Calculated properties

- SrZn2P4 (I4/mmm): PBEsol energy of formation -0.28 eV/atom
- tetragonal LiAg3In4Te8 (P-4), temperature: 300: r²SCAN lattice thermal conductivity in its best direction at 300 K by the Boltzmann equation in r2SCAN 1.78 W/(m K), mean lattice thermal conductivity with one isotope of each element at 300 K by the Boltzmann equation in r2SCAN 1.73 W/(m K), share of the heat-carrying phonons' scattering that is by four-phonon collisions in r2SCAN at 300 K 26 %, free path beyond which half of the heat is carried at 300 K by the Boltzmann equation in r2SCAN 128.6 nm, lattice thermal conductivity along a at 300 K by the Boltzmann equation in r2SCAN 1.78 W/(m K), lattice thermal conductivity along b at 300 K by the Boltzmann equation in r2SCAN 1.78 W/(m K)
- rhombohedral SrNi2TeO6 (R3): r2SCAN+U field gradient Vzz (Sr) 8.64 ×10²¹ V/m², field gradient's asymmetry (Sr) 0.00, quadrupole coupling size (Sr) 63.7 MHz, highest NQR line (Sr) 10.6 MHz, field gradient Vzz (Te) 0.39 ×10²¹ V/m², field gradient's asymmetry (Te) 0.00
- orthorhombic SrIrIn3 (Pnma): r²SCAN plasma frequency 3.66 eV, rms Fermi velocity 5.08 ×10⁵ m/s, resistivity times mean free path 19.7 ×10⁻¹⁶ Ω m², lowest plasma frequency 2.75 eV, highest plasma frequency 4.71 eV, resistivity times mean free path along best axis 12.1 ×10⁻¹⁶ Ω m²
- tetragonal Pd6AgSb (P4/mmm), Cd-for-Ag substitution (Cd_{Ag}), 1 in 4: r2SCAN+SOC density of states within about 0.4 eV of the Fermi level 0.716 states/eV per atom
- tetragonal NiRhTeO6 (P42nm), at 300 K: r2SCAN+U lattice thermal conductivity within one 100 nm grain (a) 14 W/(m K), lattice thermal conductivity within one 100 nm grain (b) 14 W/(m K), lattice thermal conductivity within one 100 nm grain (c) 17 W/(m K)
- tetragonal barium copper sulfur fluoride (P4/nmm), Mn-for-Cu substitution (Mn_{Cu}): r2SCAN with HSE06 band edges emission width at 300 K (hole capture at charge 0) 0.35 eV
- rhombohedral ScAl2CON (R-3m): r2SCAN + spin-orbit coupling (remark: The undoped crystal's own electrons and holes change the coefficient by 10 μV/K or more up to 10¹⁹ per cm³ at 600 K and up to 10²⁰ at 900 K, and the second set's often at heavier doping and lower temperature too. Those values hang on the gap, and on giving electrons and holes the same relaxation time. r2SCAN usually makes a gap too narrow. HSE06 gives these bands a gap of 1.08 eV) undoped conductivity over relaxation time (a, 300 K) 0.0018 ×10¹⁸ per Ω m s, undoped conductivity over relaxation time (a, 600 K) 0.30 ×10¹⁸ per Ω m s, undoped conductivity over relaxation time (a, 900 K) 1.9 ×10¹⁸ per Ω m s, undoped conductivity over relaxation time (c, 300 K) 0.00015 ×10¹⁸ per Ω m s, undoped conductivity over relaxation time (c, 600 K) 0.011 ×10¹⁸ per Ω m s, undoped conductivity over relaxation time (c, 900 K) 0.038 ×10¹⁸ per Ω m s